[PET-OMAD-S+D3(BJ) (machine-learned potential)] chalcopyrite cadmium tin arsenide, +2% uniaxial strain along [110]: volume = 27.3 Å³/atom
[TM] Y2BiO2 [I4/mmm, no. 139]: volume = 19.9 Å³/atom
[r²SCAN] Ta6MoPt [I4/mmm, no. 139]: volume = 17.2 Å³/atom
[r2SCAN+rVV10] C12H19NNiSi [P-1]: volume = 9.1 Å³/atom